TiSi₂ (010) (Fddd) covered by cubic Ir (111), fit 3 was studied in r2SCAN+rVV10, where its interfacial work of separation equals 5.32 J/m2, its shortest interatomic distance across the interface equals 2.30 Å and its work function of Ir minus that of TiSi₂ equals 0.964 eV.
CuAu(101) on MoSi-ended Mo3Si(001) (A15 structure) was studied in r2SCAN+rVV10, where its interfacial work of separation equals 2.98 J/m2, its min(W_sep, 2γ_metal) equals 2.81 J/m2, its contact angle equals 0 degrees and its interfacial distance equals 2.18 Å.
rock-salt TmN (100) covered by orthorhombic GeSe (100) was studied in r2SCAN+rVV10, where its interfacial work of separation equals 0.801 J/m2, its shortest interatomic distance across the interface equals 1.92 Å and its interface dipole potential equals 1.23 eV.
Within r2SCAN+rVV10, rhombohedral Al₂O₃ (011̄2) covered by hexagonal ZnO (101̄0) is found to have an interfacial work of separation of 1.39 J/m2, a shortest interatomic distance across the interface of 1.86 Å and an interface dipole potential of 0.360 eV.
Within r2SCAN+rVV10, orthorhombic InGaN₂ (100) [wurtzite (11-20)] covered by α-Al (100) (remark: this method failed a lab check: work of separation) is found to have an interfacial work of separation of 2.42 J/m2.
Within r2SCAN+rVV10, the interface between Sb (0001) and FeSi-type RhSi (110) is found to have an interfacial work of separation of 0.95 J/m2, a min(W_sep, 2γ_metal) of 0.60 J/m2, a contact angle of 0 degrees and an interfacial distance of 1.89 Å.
Within r2SCAN+rVV10, cubic CoCr₂O₄ (110) covered by hexagonal Hf₅Al₃N (101̄0) (remark: this method failed a lab check: work of separation) is found to have an interfacial work of separation of 3.35 J/m2.
tetragonal SnF₄ (001) covered by delafossite PtCoO₂ (0001) was studied in r2SCAN+rVV10 (remark: this method failed a lab check: work of separation), where its interfacial work of separation equals 1.35 J/m2.
the interface between Cu (111) and CrB-type TaB (111) was studied in r2SCAN+rVV10, where its interfacial work of separation equals 3.77 J/m2, its min(W_sep, 2γ_metal) equals 3.71 J/m2, its contact angle equals 0 degrees and its interfacial distance equals 1.70 Å.
orthorhombic Sr₃Sn₂O₇ (100) covered by tetragonal W₂B (001) was studied in r2SCAN+rVV10 (remark: this method failed a lab check: work of separation), where its interfacial work of separation equals 1.58 J/m2.
Within r2SCAN+rVV10, the interface between Pd (111) and spinel-type MgAl₂O₄ (001) (remark: this method failed a lab check: a work of adhesion's change between two substrates) is found to have an interfacial work of separation of 0.950 J/m2, a min(W_sep, 2γ_metal) of 0.953 J/m2 and a contact angle of 120 degrees.
Within r2SCAN+rVV10, I4/mmm Ca4Bi2O(001) on I-42d AgInTe2(001) is found to have an interfacial work of separation of 0.705 J/m2, a shortest interatomic distance across the interface of 2.85 Å and an interface dipole potential of -1.25 eV.